[r2SCAN] MgZr3N4 [#139]: ħω_p = 5.82 eV, Fermi velocity vF (rms) = 8.28 ×10⁵ m/s, ρ·λ = 12.5 ×10⁻¹⁶ Ω m², lowest free-carrier plasma energy = 4.13 eV, largest principal plasma frequency = 6.50 eV, resistivity–mean free path product along the best axis = 10.4 ×10⁻¹⁶ Ω m²
[HSE06] AgIn2AsS2 [I-4m2], C on As's site: (−/0) acceptor level above the valence band = 0.06 eV, (−/0) acceptor level below the conduction band = 0.74 eV
[PET-OMAD-S (machine-learned potential)] WPt2Al [#123]: lowest zone-centre optic mode frequency (negative when imaginary) = 81.48 cm⁻¹
[r2SCAN] amorphous Hf54Y38Al8 oxynitride with 19% N (remark: a learned potential made the glass): ε(0) = 20.113
[r2SCAN] In2Ga3P4Sb [#8]: reciprocal of the direction-averaged inverse hole effective mass = 0.167 mₑ
[r2SCAN] GdNiBC [P4/nmm]: magnitude of the Ni quadrupole coupling constant = 11.0 MHz, Ni NQR frequency ν_NQR (highest line) = 5.49 MHz, zz component of the B electric-field-gradient tensor in its principal axis system = -1.62 ×10²¹ V/m², B-site field-gradient asymmetry parameter = 0.00, magnitude of the B quadrupole coupling constant = 1.59 MHz, B NQR frequency ν_NQR (highest line) = 0.796 MHz
[r2SCAN] LaRhPd [#74], (101)-oriented surface, top layer Pd, then La: workfunction = 3.04 eV
[HSE06 with spin–orbit coupling] MgZrN2 [#62], electron carriers: peak τ-scaled power factor σS²/τ at 300 K = 7.1 ×10¹⁰ W/(m K² s), peak τ-scaled power factor σS²/τ at 600 K = 17 ×10¹⁰ W/(m K² s), peak τ-scaled power factor σS²/τ at 900 K = 29 ×10¹⁰ W/(m K² s)
[r2SCAN] BaMo3Se3 [#176]: root mean square atomic displacement (Ba, ∥ c, 298 K) = 0.101 angstrom, r.m.s. amplitude of thermal vibration of Ba transverse to the c-axis at T = 298 K = 0.113 angstrom, root mean square atomic displacement (Mo, ∥ c, 298 K) = 0.059 angstrom, r.m.s. amplitude of thermal vibration of Mo transverse to the c-axis at T = 298 K = 0.073 angstrom, root mean square atomic displacement (Se, ∥ c, 298 K) = 0.084 angstrom, r.m.s. amplitude of thermal vibration of Se transverse to the c-axis at T = 298 K = 0.092 angstrom
[r2SCAN] BaSiN2 [#64], (010)-oriented surface: surface ionization energy = 1.66 eV
[r2SCAN] CuZnGa3 [#2]: imaginary part of the dielectric constant due to interband transitions at 3 eV = 22, imaginary part of the dielectric constant due to interband transitions at 5 eV = 6.8
[r2SCAN] clinopyroxene CaZnGe2O6, (110)-oriented surface, top layer O, then ZnO: γ_surf = 0.79 J/m2